With HSE06, we obtain for p-type carriers in orthorhombic dysprosium molybdenum boride DyMoB4 (Pbam, #55) an absolute Seebeck coefficient S(T = 900 K) at doping level N = 1e+18 cm⁻³ of -11 uV/K, an absolute Seebeck coefficient S(T = 900 K) at doping level N = 1e+19 cm⁻³ of 117 uV/K, an absolute Seebeck coefficient S(T = 900 K) at doping level N = 1e+20 cm⁻³ of 264 uV/K and an absolute Seebeck coefficient S(T = 900 K) at doping level N = 1e+21 cm⁻³ of 103 uV/K.